Compound, Symmetry, Case, experiment, Theory, Remark, Result
Mo8NbTa2, "C2/m, no. 12", -, -, DFT (r2SCAN), "metallic, and in good metals electrons carry most of the heat", "ratio of bulk modulus to shear modulus 2.31; v_l 5.91 km/s; transverse sound velocity 3.10 km/s; average sound speed v_avg 3.46 km/s; Debye temp. 407 K; κ_L,min 1.1 W m-1 K-1"
B4C, "Cm, no. 8", -, -, DFT (r2SCAN), -, net magnetic moment μ 0.00 Bohr magnetons per atom
InSe(0001) [P6_3/mmc] on top of BAs(111)B, -, -, -, r2SCAN+rVV10, -, work of separation 0.236 J/m²; minimum atom–atom distance between film and substrate 3.67 Å
C12H14N2O2S4, "P2_1/c, no. 14", -, -, r2SCAN+rVV10, -, electron effective mass along the c axis 0.87 m₀; m_e*[010] 4.0 m₀
PSSc4Te2, "P2/m, no. 10", -, -, DFT (r2SCAN), -, volume-normalized absorption cross section of a small nanosphere in water (400–700 nm) 16 μm²/μm³; volume-normalized absorption cross section of a small nanosphere in water (700–1350 nm) 11 μm²/μm³
Mg2Hg3STe4, R3m, -, -, DFT (r2SCAN), without LO-TO splitting, highest phonon wavenumber at q = 0 (without LO–TO splitting) 267 cm-1
CrIr3, "Pm-3m, no. 221", +3% strain applied along the [111] axis, "unstrained CrIr3 (α', ordered Cu3Au type, Pm-3m): a = 3.801 Å", DFT (r2SCAN), -, cell length a 3.834 Å; calculated density 18.54 g/cm^3; average nearest-neighbor distance ⟨d_NN⟩ 2.680 Å; minimum first-shell coordination distance d_min of Cr 2.680 Å; longest Cr–X distance (X = first-shell neighbor) 2.742 Å; mean lateral strain ε_lat -0.434 %
Ag3F6Na3O6W2, "R-3, no. 148", "V_O defect, atomic chemical potentials pinned by the products of host decomposition", -, r2SCAN with HSE06 band edges, further charges may be stable, defect formation energy at the valence band maximum (q = +2) 0.29 eV; defect formation energy at the valence band maximum (q = +1) 1.64 eV; defect formation energy at the valence band maximum (q = 0) 2.88 eV; defect formation energy at the valence band maximum (q = -1) 5.61 eV; defect formation energy at the valence band maximum (q = -2) 9.49 eV